compound	symmetry	theory	remark	result
LaAlF$_6$	No. 225	LAK	-	unit cell volume (Z = 4) 571.5 Å³
ZnGa$_2$GeN$_4$	No. 121	r2SCAN	-	unit cell volume 181.4 Å³; number of formula units Z 2
NdCl₃·6H₂O	P2/c	r2SCAN+rVV10	-	unit cell volume 492.4 Å³; number of atoms in the cell 44
ZrMoSi$_2$C$_4$	No. 156	LDA	-	unit cell volume 97.69 Å³; number of formula units Z 1
Y2Ni2O7	Fd-3m	r2SCAN	-	unit cell volume (88 atoms) 943.3 Å³
LaSc$_2$In$_3$	No. 123	r2SCAN	-	unit cell volume 150.2 Å³; number of formula units Z 1; volume per atom 25.03 Å³
BaMg$_2$Ni$_3$	No. 123	r2SCAN+rVV10	-	unit cell volume 103.2 Å³; number of atoms in the cell 6
Pb$_2$Ge$_2$Se$_3$Te$_3$	No. 8	PBE	-	unit cell volume 588.4 Å³; number of atoms in the cell 20
YTlO$_3$	No. 155	SevenNet-0 (machine-learned potential)	-	unit cell volume (hexagonal axes, 30 atoms) 451.3 Å³
chalcopyrite CaGeN$_2$	-	r2SCAN	-	unit cell volume 210.1 Å³; number of atoms in the cell 16
Ni$_2$RhP$_2$	No. 63	r2SCAN	-	unit cell volume (Z = 4) 265.6 Å³; volume per atom 13.28 Å³
Ba$_2$ZrRuO$_6$	No. 12	LDA	doubtful	unit cell volume 269.5 Å³; number of atoms in the cell 20